DFT results

At the r²SCAN level, Rb2SbB3O8 (space group P2_1/c) shows a convex hull distance ΔE_hull of 0.0 meV/atom, an E_coh of 5.54 eV/atom, a ρ_calc of 4.01 g/cm³ and a formation energy with SOC of -2.299 eV/atom. According to r2SCAN+rVV10, C6H5F4NO3S (space group P2_1/c) has a convex hull distance ΔE_hull of 379 meV/atom, an E_coh of 4.56 eV/atom and a ρ_calc of 1.94 g/cm³. According to r2SCAN+rVV10, Cs2RbLaCl6 (space group C2/m) has a convex hull distance ΔE_hull of 45 meV/atom, an E_coh of 3.98 eV/atom and a ρ_calc of 3.11 g/cm³. According to r2SCAN+rVV10, SmErNCl3 (space group C2/m) (remark: 4f levels left out) has a convex hull distance ΔE_hull of 23 meV/atom and a ρ_calc of 5.37 g/cm³. According to r2SCAN+U, RbLaMnWO6 (space group P2_1) has a convex hull distance ΔE_hull of 0.0 meV/atom and a ρ_calc of 6.96 g/cm³. According to r2SCAN+U, Ba3Mn2Ge4O14 (space group C2) has a convex hull distance ΔE_hull of 0.0 meV/atom and a ρ_calc of 5.16 g/cm³. According to r2SCAN+rVV10, C14H16Cl2N4O4 (space group C2/c) has a convex hull distance ΔE_hull of 211 meV/atom, an E_coh of 4.80 eV/atom and a ρ_calc of 1.61 g/cm³. According to r²SCAN, YInTeO6 (space group P-31c) has a convex hull distance ΔE_hull of 34 meV/atom, an E_coh of 5.02 eV/atom, a ρ_calc of 5.99 g/cm³ and a formation energy with SOC of -2.142 eV/atom. At the r²SCAN level, LiPbBrF2 (space group Cmcm) shows a convex hull distance ΔE_hull of 57 meV/atom, an E_coh of 3.82 eV/atom, a ρ_calc of 5.80 g/cm³ and a formation energy with SOC of -2.256 eV/atom. At the r2SCAN+rVV10 level, MgSn2Te4 (space group C2/m) shows a convex hull distance ΔE_hull of 49 meV/atom, an E_coh of 3.10 eV/atom, a ρ_calc of 5.92 g/cm³ and a formation energy with SOC of -0.412 eV/atom. According to r2SCAN+rVV10, RbBiSnBr6 (space group P312) has a convex hull distance ΔE_hull of 44 meV/atom, an E_coh of 2.82 eV/atom, a ρ_calc of 4.23 g/cm³ and a formation energy with SOC of -1.021 eV/atom. At the r2SCAN+rVV10 level, Na2BiNpSe4 (space group P2/m) shows a convex hull distance ΔE_hull of 5 meV/atom, an E_coh of 3.86 eV/atom, a ρ_calc of 6.31 g/cm³ and a formation energy with SOC of -1.227 eV/atom. At the r2SCAN+rVV10 level, Y2GeCl8 (space group C2/m) shows a convex hull distance ΔE_hull of 47 meV/atom, an E_coh of 4.30 eV/atom and a ρ_calc of 3.24 g/cm³. At the r2SCAN+U+rVV10 level, TlYCrCl6 (space group C2) shows a convex hull distance ΔE_hull of 43 meV/atom, a ρ_calc of 3.50 g/cm³ and a formation energy with SOC of -1.832 eV/atom. According to r²SCAN, glaserite-type K3TmV2O8 (remark: 4f levels left out) has a convex hull distance ΔE_hull of 0.0 meV/atom and a ρ_calc of 3.83 g/cm³. According to r2SCAN+rVV10, bobierrite (Mg3(PO4)2·8H2O) has a convex hull distance ΔE_hull of 0.0 meV/atom, an E_coh of 4.31 eV/atom and a ρ_calc of 2.22 g/cm³. Experimentally, Mg3(PO4)2·8H2O (C2/c) has a density of 2.17 g/cm³ (monoclinic, 298 K). At the r²SCAN level, Ba2SiS8O28 (space group P2_1/c) shows a convex hull distance ΔE_hull of 0.0 meV/atom, an E_coh of 4.60 eV/atom and a ρ_calc of 2.70 g/cm³. According to r2SCAN+rVV10, ZnIn2Cl4 (space group P2_1) has a convex hull distance ΔE_hull of 7 meV/atom, an E_coh of 2.93 eV/atom and a ρ_calc of 3.76 g/cm³. According to r2SCAN+U, Na2BaUF8 (space group P1) has a convex hull distance ΔE_hull of 21 meV/atom and a ρ_calc of 4.98 g/cm³. At the r²SCAN level, LaInS3 (space group P2_1/m) shows a convex hull distance ΔE_hull of 45 meV/atom, an E_coh of 4.65 eV/atom and a ρ_calc of 4.85 g/cm³. When LaInS3 (orthorhombic, Pbam) is measured, the density is 4.73 g/cm³ (directly measured density). At the r2SCAN+rVV10 level, C4H10N8O6 (space group P-1) shows a convex hull distance ΔE_hull of 311 meV/atom, an E_coh of 4.30 eV/atom and a ρ_calc of 1.85 g/cm³. According to r2SCAN+rVV10, Ca4PI5 (space group C2/m) has a convex hull distance ΔE_hull of 9 meV/atom, an E_coh of 3.74 eV/atom, a ρ_calc of 3.91 g/cm³ and a formation energy with SOC of -1.761 eV/atom. At the r2SCAN+rVV10 level, C7H5BrClNO2 (space group P1) shows a convex hull distance ΔE_hull of 318 meV/atom, an E_coh of 4.86 eV/atom and a ρ_calc of 2.03 g/cm³. At the r2SCAN+rVV10 level, C17H14NOP (space group P-1) shows a convex hull distance ΔE_hull of 213 meV/atom, an E_coh of 5.19 eV/atom and a ρ_calc of 1.37 g/cm³.